We ran r2SCAN meta-GGA on tetragonal Ca2Mg2GeSi (space group P4mm) and found that its electron density-of-states effective mass is 0.64 m0, its effective conduction band density of states (300 K) is 1.3e+19 per cm³, its energy difference between the first and second conduction bands is 0.09 eV, its m_h is 0.33 m0, its m*_DOS,h is 1.9 m0 and its hole effective density of states (Nv) at room temperature is 6.8e+19 per cm³.
We ran r²SCAN+U on orthorhombic CdCo(AsO4)(OH) (space group Pnma) and found that its electron density-of-states effective mass is 0.36 m0, its effective conduction band density of states (300 K) is 5.3e+18 per cm³, its energy difference from the first conduction band to the next with the same spin is 1.65 eV, its m_h is 3.5 m0, its m*_DOS,h is 7.4 m0 and its hole effective density of states (Nv) at room temperature is 5e+20 per cm³.
When orthorhombic AuCrSnS3 (space group Cmcm) is calculated with r2SCAN meta-GGA, the electron density-of-states effective mass is 4.8 m0, the effective conduction band density of states (300 K) is 2.6e+20 per cm³, the energy difference from the first conduction band to the next with the same spin is 0.00 eV, the m_h is 1.4 m0, the m*_DOS,h is 2.2 m0 and the hole effective density of states (Nv) at room temperature is 8e+19 per cm³.
We ran r²SCAN+rVV10 on rhombohedral RbScIn2Cl6 (space group R-3) and found that its electron density-of-states effective mass is 8.2 m0, its effective conduction band density of states (300 K) is 5.9e+20 per cm³, its energy difference between the first and second conduction bands is 0.00 eV, its m_h is 3.7 m0, its m*_DOS,h is 3.5 m0 and its hole effective density of states (Nv) at room temperature is 1.7e+20 per cm³.
We ran r2SCAN meta-GGA on rhombohedral CsBO2 (space group R-3c) and found that its electron density-of-states effective mass is 0.54 m0, its effective conduction band density of states (300 K) is 9.9e+18 per cm³, its energy difference between the first and second conduction bands is 1.51 eV, its m_h is 13 m0, its m*_DOS,h is 13 m0 and its hole effective density of states (Nv) at room temperature is 1.1e+21 per cm³.
We ran r2SCAN meta-GGA on Li4GaF7 (space group F-43m) and found that its electron density-of-states effective mass is 0.67 m0, its effective conduction band density of states (300 K) is 1.4e+19 per cm³, its energy difference between the first and second conduction bands is 3.46 eV, its m_h is 9.7 m0, its m*_DOS,h is 22 m0 and its hole effective density of states (Nv) at room temperature is 2.6e+21 per cm³.
We ran r²SCAN+U on triclinic V4O7F5 (space group P1) and found that its electron density-of-states effective mass is 8.6 m0, its effective conduction band density of states (300 K) is 6.3e+20 per cm³, its energy difference from the first conduction band to the next with the same spin is 0.02 eV, its m_h is 16 m0, its m*_DOS,h is 16 m0 and its hole effective density of states (Nv) at room temperature is 1.6e+21 per cm³.
When CaZnSiO4 (space group Cmcm) is calculated with r2SCAN meta-GGA, the electron density-of-states effective mass is 0.41 m0, the effective conduction band density of states (300 K) is 6.6e+18 per cm³, the energy difference between the first and second conduction bands is 2.39 eV, the m_h is 3.7 m0, the m*_DOS,h is 6.1 m0 and the hole effective density of states (Nv) at room temperature is 3.8e+20 per cm³.
When monoclinic KFeP2O7 (space group P21/c) is calculated with r²SCAN+U, the electron density-of-states effective mass is 24 m0, the effective conduction band density of states (300 K) is 2.9e+21 per cm³, the energy difference from the first conduction band to the next with the same spin is 0.00 eV, the m_h is 4.9 m0, the m*_DOS,h is 4.4 m0 and the hole effective density of states (Nv) at room temperature is 2.3e+20 per cm³.
When CaCrO3 (space group Pnma) is calculated with r²SCAN+U, the electron density-of-states effective mass is 9.9 m0, the effective conduction band density of states (300 K) is 7.8e+20 per cm³, the energy difference from the first conduction band to the next with the same spin is 0.00 eV, the m_h is 4.9 m0, the m*_DOS,h is 12 m0 and the hole effective density of states (Nv) at room temperature is 9.8e+20 per cm³.
We ran r²SCAN+U+rVV10 on trigonal NaPuVCl6 (space group P-31c) and found that its electron density-of-states effective mass is 17 m0, its effective conduction band density of states (300 K) is 1.7e+21 per cm³, its energy difference from the first conduction band to the next with the same spin is 0.02 eV, its opposite-spin CB edge relative to the overall CB minimum is 0.09 eV, its m*_DOS,h is 14 m0 and its hole effective density of states (Nv) at room temperature is 1.3e+21 per cm³.
When orthorhombic KCo3Fe(PO4)3 (space group Pnnm) is calculated with r²SCAN+U, the electron density-of-states effective mass is 24 m0, the effective conduction band density of states (300 K) is 2.9e+21 per cm³, the energy difference from the first conduction band to the next with the same spin is 0.00 eV, the opposite-spin CB edge relative to the overall CB minimum is 0.54 eV, the m*_DOS,h is 13 m0 and the hole effective density of states (Nv) at room temperature is 1.2e+21 per cm³.
We ran r²SCAN+rVV10 on monoclinic C3H2KN5O5 (space group P21/c) and found that its electron density-of-states effective mass is 17 m0, its effective conduction band density of states (300 K) is 1.8e+21 per cm³, its energy difference between the first and second conduction bands is 0.00 eV, its m_h is 18 m0, its in-plane hole effective mass is 20 m0 and its m*_DOS,h is 13 m0.
We ran r²SCAN+rVV10 on monoclinic AuAmBr6 (space group C2/m) and found that its electron density-of-states effective mass is 6.5 m0, its effective conduction band density of states (300 K) is 4.1e+20 per cm³, its energy difference from the first conduction band to the next with the same spin is 0.03 eV, its m_h is 14 m0, its m*_DOS,h is 7.6 m0 and its hole effective density of states (Nv) at room temperature is 5.3e+20 per cm³.
When trigonal Rb2Ge4O7 (space group P-3m1) is calculated with r2SCAN meta-GGA, the electron density-of-states effective mass is 1.5 m0, the effective conduction band density of states (300 K) is 4.6e+19 per cm³, the energy difference between the first and second conduction bands is 0.56 eV, the m_h is 3.5 m0, the m*_DOS,h is 9.1 m0 and the hole effective density of states (Nv) at room temperature is 6.9e+20 per cm³.
We ran r2SCAN meta-GGA on monoclinic YCd4O(BO3)3 (space group Cm) and found that its electron density-of-states effective mass is 0.40 m0, its effective conduction band density of states (300 K) is 6.4e+18 per cm³, its energy difference between the first and second conduction bands is 2.21 eV, its m_h is 3.0 m0, its m*_DOS,h is 3.8 m0 and its hole effective density of states (Nv) at room temperature is 1.8e+20 per cm³.
When triclinic CsRbFeBr4 (space group P-1) is calculated with r²SCAN+U+rVV10, the electron density-of-states effective mass is 22 m0, the effective conduction band density of states (300 K) is 2.6e+21 per cm³, the energy difference from the first conduction band to the next with the same spin is 0.00 eV, the m_h is 49 m0, the m*_DOS,h is 15 m0 and the hole effective density of states (Nv) at room temperature is 1.4e+21 per cm³.
We ran r²SCAN+rVV10 on C32H26N2O2S4 (space group P-1) and found that its electron density-of-states effective mass is 5.4 m0, its effective conduction band density of states (300 K) is 3.2e+20 per cm³, its energy difference between the first and second conduction bands is 0.82 eV, its m_h is 6.1 m0, its m*_DOS,h is 5.0 m0 and its hole effective density of states (Nv) at room temperature is 2.8e+20 per cm³.
When Ba4CuIr2O9 (space group P1) is calculated with r2SCAN meta-GGA, the electron density-of-states effective mass is 7.9 m0, the effective conduction band density of states (300 K) is 5.6e+20 per cm³, the energy difference from the first conduction band to the next with the same spin is 0.00 eV, the m_h is 12 m0, the m*_DOS,h is 7.1 m0 and the hole effective density of states (Nv) at room temperature is 4.7e+20 per cm³.
When SrBiCuTe3 (space group P21/m) is calculated with r²SCAN+rVV10, the electron density-of-states effective mass is 0.43 m0, the effective conduction band density of states (300 K) is 7.1e+18 per cm³, the energy difference between the first and second conduction bands is 0.17 eV, the m_h is 0.82 m0, the m*_DOS,h is 3.8 m0 and the hole effective density of states (Nv) at room temperature is 1.8e+20 per cm³.
We ran r²SCAN+rVV10 on trigonal Tb2CBrCl (space group P3m1) and found that its electron density-of-states effective mass is 1.5 m0, its effective conduction band density of states (300 K) is 4.5e+19 per cm³, its energy difference between the first and second conduction bands is 3.40 eV, its m_h is 1.3 m0, its m*_DOS,h is 7.0 m0 and its hole effective density of states (Nv) at room temperature is 4.6e+20 per cm³.
When orthorhombic Cs2VTe3 (space group Cmcm) is calculated with r²SCAN+rVV10, the electron density-of-states effective mass is 3.1 m0, the effective conduction band density of states (300 K) is 1.3e+20 per cm³, the energy difference from the first conduction band to the next with the same spin is 0.12 eV, the m_h is 0.83 m0, the m*_DOS,h is 4.1 m0 and the hole effective density of states (Nv) at room temperature is 2.1e+20 per cm³.
When monoclinic Sr2CaWO6 (space group C2/m) is calculated with r2SCAN meta-GGA, the electron density-of-states effective mass is 1.4 m0, the effective conduction band density of states (300 K) is 4.3e+19 per cm³, the energy difference between the first and second conduction bands is 0.60 eV, the m_h is 3.8 m0, the m*_DOS,h is 4.9 m0 and the hole effective density of states (Nv) at room temperature is 2.7e+20 per cm³.
We ran r2SCAN meta-GGA on orthorhombic ordered Cd0.5Zn0.5S (space group Pmn21) and found that its electron density-of-states effective mass is 0.18 m0, its effective conduction band density of states (300 K) is 2e+18 per cm³, its energy difference between the first and second conduction bands is 1.05 eV, its m_h is 0.83 m0, its m*_DOS,h is 1.1 m0 and its hole effective density of states (Nv) at room temperature is 2.9e+19 per cm³.
When orthorhombic SrTe2F11 (space group Ibam) is calculated with r2SCAN meta-GGA, the electron density-of-states effective mass is 18 m0, the effective conduction band density of states (300 K) is 1.8e+21 per cm³, the energy difference from the first conduction band to the next with the same spin is 0.00 eV, the m_h is 5.3 m0, the m*_DOS,h is 5.2 m0 and the hole effective density of states (Nv) at room temperature is 2.9e+20 per cm³.
When monoclinic Rb2YBiS4 (space group P2/m) is calculated with r²SCAN+rVV10, the electron density-of-states effective mass is 0.59 m0, the effective conduction band density of states (300 K) is 1.1e+19 per cm³, the energy difference between the first and second conduction bands is 0.42 eV, the m_h is 0.80 m0, the m*_DOS,h is 1.4 m0 and the hole effective density of states (Nv) at room temperature is 4e+19 per cm³.
When Rb3YF6 (space group Fm-3m) is calculated with r2SCAN meta-GGA, the electron density-of-states effective mass is 0.54 m0, the effective conduction band density of states (300 K) is 1e+19 per cm³, the energy difference between the first and second conduction bands is 2.52 eV, the m_h is 2.1 m0, the m*_DOS,h is 33 m0 and the hole effective density of states (Nv) at room temperature is 4.7e+21 per cm³.
We ran r²SCAN+rVV10 on triclinic C7H7NO3 (space group P-1) and found that its electron density-of-states effective mass is 4.0 m0, its effective conduction band density of states (300 K) is 2e+20 per cm³, its energy difference between the first and second conduction bands is 0.24 eV, its m_h is 14 m0, its m*_DOS,h is 13 m0 and its hole effective density of states (Nv) at room temperature is 1.2e+21 per cm³.
When monoclinic Ti(SeO3)2 (space group P21/c) is calculated with r2SCAN meta-GGA, the electron density-of-states effective mass is 4.1 m0, the effective conduction band density of states (300 K) is 2.1e+20 per cm³, the energy difference between the first and second conduction bands is 0.00 eV, the m_h is 4.0 m0, the m*_DOS,h is 7.1 m0 and the hole effective density of states (Nv) at room temperature is 4.7e+20 per cm³.
When trigonal NaBe2In3F8 (space group P-3m1) is calculated with r2SCAN meta-GGA, the electron density-of-states effective mass is 1.2 m0, the effective conduction band density of states (300 K) is 3.3e+19 per cm³, the energy difference between the first and second conduction bands is 0.96 eV, the m_h is 3.3 m0, the m*_DOS,h is 11 m0 and the hole effective density of states (Nv) at room temperature is 8.9e+20 per cm³.